Task: estimate the DFT (r2SCAN) result for HfZrW₄ (F-43m, no. 216).
Answer: density 15.15 g/cm³, energy above competing phases 0 meV/atom, cohesive energy 7.47 eV/atom and states at Fermi level 0.37 per eV per atom

Q: What does DFT (r2SCAN) give for VWSb (P4/nmm)?
A: The density is 10.40 g/cm³, the energy above competing phases is 131 meV/atom, the cohesive energy is 5.11 eV/atom and the states at Fermi level is 0.45 per eV per atom.

Q: What does DFT (r2SCAN) give for Nb8Fe (Fmmm)?
A: The density is 8.53 g/cm³.

Task: estimate the DFT (r2SCAN) result for Ga₃AsSb₂ (P6₃mc, no. 186).
Answer: density 5.447 g/cm³, mean distance to the nearest neighbour 2.555 Å, lattice constant a 4.218 Å, lattice constant c 20.88 Å and mean distance from the Ga site to its 4 nearest neighbours 2.593 Å

Q: What does r2SCAN+U give for Ni₂TiSiO₆ (P2₁/c, no. 14)?
A: The density is 4.64 g/cm³ and the energy above competing phases is 25 meV/atom.

Q: What does DFT (r2SCAN) give for Li₄Ca₃Si₂N₆ (C2/m, no. 12)?
A: The density is 2.86 g/cm³, the energy above competing phases is 7 meV/atom and the cohesive energy is 4.52 eV/atom.

Q: What does r2SCAN+U give for HgMoO4 (C2/c)?
A: The density is 7.25 g/cm³ and the energy above competing phases is -61 meV/atom.

Q: What does r2SCAN+rVV10 give for non-crystalline Si₀.₇₃Y₀.₂₇O₀.₇₈₂N₀.₇₂₂ (remark: a learned potential made the glass)?
A: The density is 3.608 g/cm³, the Young's modulus is 147.568 GPa, the mean coordination of the cations is 4.668, the mean bond length is 1.947 Å and the formation energy is -2.256 eV/atom.

Task: estimate the DFT (r2SCAN) result for Sc₂SnSe (R-3m, no. 166).
Answer: density 5.19 g/cm³, energy above competing phases 70 meV/atom, cohesive energy 4.67 eV/atom and states at Fermi level 0.33 per eV per atom

Task: estimate the DFT (r2SCAN) result for Ba₂Si₅N₈ (Pmn2₁, no. 31).
Answer: density 4.63 g/cm³, energy above competing phases -18 meV/atom and cohesive energy 5.75 eV/atom

Task: estimate the DFT (r2SCAN) result for TiSnO₄ (P-42₁m, no. 113).
Answer: density 5.67 g/cm³, energy above competing phases 43 meV/atom and cohesive energy 5.77 eV/atom

Task: estimate the r2SCAN+rVV10 result for CsLiZn₁₂Al₂ (Cm, no. 8).
Answer: density 5.81 g/cm³, energy above competing phases 58 meV/atom, cohesive energy 1.89 eV/atom and states at Fermi level 0.27 per eV per atom